Computed values

UCd (P4/mmm) was studied in PBEsol+SOC (remark: another spin order may be lower), where its net magnetic moment equals 1.35 μB per formula unit.

monoclinic Nb2Mn2FeSi (C2/m, monoclinic) was studied in r²SCAN, where its net magnetic moment equals 0.00 μB per formula unit.

Within PBE, tetragonal Cu2HgSnO4 (I-42m, tetragonal) is found to have a net magnetic moment of 0.27 μB per formula unit.

Li2MnCl4 (C2/m) was studied in r²SCAN, where its net magnetic moment equals 0.00 μB per formula unit.